Computed values

Formula & Space group & Theory & Result \\
\hline
Hf$_{3}$SnO$_{8}$ & R$\bar{3}$m, No. 166 & PBEsol & unit cell volume (hexagonal axes) 383.9 Å³; number of atoms in the cell 36 \\
Pt$_{2}$Se$_{3}$ & R$\bar{3}$m, No. 166 & r2SCAN+rVV10 & unit cell volume (hexagonal axes) 610.2 Å³; number of formula units Z 6; volume per atom 20.34 Å³ \\
MoB4 & P63/mmc & PBEsol & unit cell volume (10 atoms) 81.34 Å³ \\
RaMg$_{2}$Sb$_{2}$O$_{8}$ & R$\bar{3}$, No. 148 & r2SCAN & unit cell volume (hexagonal axes, Z = 3) 580.3 Å³ \\
Cs$_{2}$ScAlC$_{4}$O$_{12}$ & P$\bar{1}$, No. 2 & rMS-RPBEl & volume of the conventional unit cell 300.2 Å³; number of formula units Z 1 \\
Hf$_{3}$Sb & Pm$\bar{3}$n, No. 223 & HSE06 & unit cell volume (8 atoms) 172.5 Å³ \\
AgAlSeS & I2$_{1}$2$_{1}$2$_{1}$, No. 24 & HSE06 & volume of the conventional unit cell 368.4 Å³; number of atoms in the cell 16 \\
C2HgN2S2 & P21/c & PET-MAD-S 1.6+D3(BJ) (machine-learned potential) & unit cell volume (14 atoms) 268.0 Å³ \\
CoNi$_{3}$GeSi$_{3}$ & Imm2, No. 44 & PBEsol & volume of the unit cell (32 atoms) 370.6 Å³; volume per atom 11.58 Å³ \\
P$_{4}$S$_{6}$ & P2$_{1}$/c, No. 14 & r2SCAN+rVV10 & cell volume 938.4 Å³; number of atoms in the cell 40 \\
Sr$_{2}$MnNiO$_{6}$ & P4/mmm, No. 123 & SevenNet-l3i5 (machine-learned potential) & cell volume 117.4 Å³; number of formula units Z 1 \\
Y$_{2}$Cu$_{2}$Sn & P2/m, No. 10 & HISS & unit cell volume 107.5 Å³; number of atoms in the cell 5 \\
Cu3Au-type PdCu$_{3}$ & - & EAM (force field) & volume of the conventional unit cell (Z = 1) 50.67 Å³ \\
Tl$_{2}$TeCl$_{4}$IBr & I4, No. 79 & PBEsol & volume of the conventional unit cell 550.9 Å³; number of atoms in the cell 18 \\
Mg$_{2}$Zn$_{3}$Al & R$\bar{3}$m, No. 166 & r2SCAN & conventional cell volume (hexagonal axes) 300.0 Å³; number of atoms in the cell 18; volume per atom 16.67 Å³ \\
Au$_{2}$Al$_{2}$SeS$_{3}$ & C2, No. 5 & PBEsol & cell volume V 333.4 Å³; number of formula units Z 2; volume per atom 20.84 Å³ \\